Computed values

| compound | space group | functional | bulk modulus [GPa] | expt. |
|---|---|---|---|---|
| Mg3ZnO4 | Cmmm | PET-OMat-S (machine-learned potential) | 152 | - |
| Sr₂TaN₃ | Cmc2₁, no. 36 | DFT-r2SCAN | 90 | - |
| Bi₃O₂S₃ | C2/m, no. 12 | DFT-r2SCAN | 61 | - |
| DyMn2 | Cmcm | DFT-r2SCAN | 54 | DyMn2 (C15, Fd-3m): bulk modulus 63.2 GPa |
| Mg₄PtSn₃ | P4/mmm, no. 123 | DFT-r2SCAN | 58 | - |
| CaO | P63/mmc | PET-OMAD-S (machine-learned potential) | 92 | CaO (lime, Fm-3m): bulk modulus 105.9 GPa (adiabatic, ultrasonic) |
| Dy₄NiGa₁₂ | Im-3m, no. 229 | DFT-r2SCAN | 87 | - |
| CaNi3 | R-3m | r2SCAN+rVV10 | 121 | - |
| Ba₂LaInSe₅ | Cmc2₁, no. 36 | r2SCAN+rVV10 | 38 | - |
| Ti10Sn3Sb3 | P-62m | DFT-r2SCAN | 115 | - |
| Y₄RuRh | C2/c, no. 15 | DFT-r2SCAN | 62 | - |
| NbTa₂Ge₂Si₄ | Fmm2, no. 42 | DFT-r2SCAN | 176 | - |
| Ga₃BP₃As | Amm2, no. 38 | DFT-PBEsol | 93 | - |
| MgAuZn2 | I-4m2 | DFT-PBEsol | 93 | - |
| Sc₂AgZn | P4/mmm, no. 123 | DFT-r2SCAN | 85 | - |
| HgZn₃S₂Se₂ | Pmm2, no. 25 | DFT-HSE06 | 65 | - |
| BaSrIn₂Sn₂ | P6₃/mmc, no. 194 | DFT-r2SCAN | 37 | - |
| Ca₈Pd | Fm-3m, no. 225 | DFT-HSE06 | 19 | - |
| LiZnN | F-43m | PET-OMat-S+D3(BJ) (machine-learned potential) | 126 | - |
| SnVO₄ | P-1, no. 2 | r2SCAN+U | 211 | - |
| HfTi₄Ir | C2/m, no. 12 | DFT-r2SCAN | 141 | - |
| La₂ZrRh₄Ge₃ | P-4m2, no. 115 | DFT-r2SCAN | 136 | - |
| CsSb₂F₇ | C2/c, no. 15 | r2SCAN+rVV10 | 23 | - |
| Ba3GeO | Pm-3m | r2SCAN+rVV10 | 44 | - |
| Ba₃MnTa₂O₉ | P-3m1, no. 164 | DFT-r2SCAN | 148 | - |
| La₄MgMo₂O₁₂ | P-1, no. 2 | r2SCAN+U | 107 | - |
| Pt3Au2 | R-3m | DFT-r2SCAN | 221 | - |
| Y₂LaInO | P4/mmm, no. 123 | DFT-PBEsol | 82 | - |
| La₂(CN₂)NCl | Cmmm, no. 65 | DFT-r2SCAN | 78 | - |
| ZnVP₂O₇ | P2₁/c, no. 14 | r2SCAN+U | 130 | - |
| high-pressure UO₃ | - | DFT-r2SCAN | 88 | - |
| Na₆Hf₂O₇ | P-1, no. 2 | DFT-r2SCAN | 85 | - |